Ti2FeO5 (Cmcm, #63) was studied in r2SCAN, where its total spin moment equals 0.00 μB/formula unit.
MgMo2O7 (C2) was studied in HSE06, where its total moment μ_tot equals 0.00 μB per formula unit.
Within r2SCANh, AlZnAsS (R3m, #160) is found to have a total magnetic moment of 0.00 μB per formula unit.
Within PBE+D3(BJ), HfVNbS6 (P3m1) (remark: another spin order may be lower) is found to have a magnetic moment per formula unit of 1.04 μB.
Tl5S2Br (P3m1, #156) was studied in r2SCAN+rVV10, where its net moment per formula unit equals 0.00 μB.
Within r2SCAN+U, MnO2 (C2/m, #12) (remark: the magnetic order is undecided) is found to have a magnetic moment of 2.20 μB per formula unit.
Within r2SCAN, FeMn3Nb2 (Ama2, #40) is found to have a total moment μ_tot of 0.00 μB per formula unit.
Co3Ta (Fmmm, #69) was studied in HSE06 (remark: another spin order may be lower), where its net magnetic moment equals 3.80 μB/formula unit.
Zr4Sc9KO2 (P-6m2, #187) was studied in r2SCAN (remark: the magnetic order is undecided), where its magnetic moment per formula unit equals 5.38 μB.
Within r2SCAN+rVV10, Sc2SbTe3 (P4mm, #99) is found to have a total magnetic moment of 0.00 μB per formula unit.
Within PBEsol, PtCoF6 (R-3, #148) is found to have a magnetic moment of 3.00 μB per formula unit.
cubic perovskite SrCsF3 was studied in r2SCAN, where its magnetic moment per formula unit equals 0.00 μB.
Within r2SCAN+U, SrCo2Fe(PO4)3 (Imma) is found to have a net moment of 0.00 μB/formula unit.
Within RPBE, full-Heusler VRu2Si (remark: in its own antiferromagnetic order) is found to have a total spin moment per formula unit of 0.00 μB.
Within r2SCAN, SrOsO2N (P2/m) (remark: the magnetic order is undecided) is found to have a magnetic moment of 0.00 μB per formula unit.
Within HSE06+D3, Al3BC3 (P6_3/mmc, #194) is found to have a total magnetization per formula unit of 0.00 μB.